Calculated properties

At the PBEsol level, lanthanum ditelluride (C2/m) shows a unit cell volume of 426.8 Å³ and a number of formula units Z of 4.